DFT results

PBEsol+DMFT at 600 K run on CuV2O4 (Fd-3m, #227), double counting: following, kelvin: 600 finished: magnetic ions' share of the states at the poorer edge of the gap by DMFT, taken as 0 if there is no gap or a wide band sets it = 0.0 %, electronic heat capacity coefficient by DMFT = 162.4 mJ/(mol K²)
self-consistent phonons (a learned potential corrected by r²SCAN, on DFT's structure as the potential relaxed it when warm) run on BaAlSiH (P3m1, #156), temperature: 300 finished: vibrational entropy at 300 K by SCPH in a potential corrected to r2SCAN = 96.0 J/(mol K), temperature from which it is stable by SCPH in a potential corrected to r2SCAN = 0.0 K
PBEsol, harmonic run on half-Heusler MgAuSn finished: top of the phonon spectrum by PBEsol = 223 cm⁻¹, most imaginary phonon (negative, or 0 if there is none) by PBEsol = 0 cm⁻¹, lowest optical phonon at Γ (negative if imaginary) by PBEsol = 132 cm⁻¹, harmonic heat capacity at 298 K by PBEsol = 71.7 J/(mol K), mean frequency of Sn's vibrations by PBEsol = 117 cm⁻¹, root-mean-square displacement of Sn along one axis at 298 K by PBEsol = 0.093 Å
r²SCAN+rVV10, harmonic run on Y2SbAs (R-3m) finished: ratio of the lowest phonon gap's upper edge to its lower (1 if there is no gap) by r2SCAN = 1, zero-point energy by r2SCAN = 25.9 meV per atom, vibrational entropy at 298 K by r2SCAN = 146.4 J/(mol K)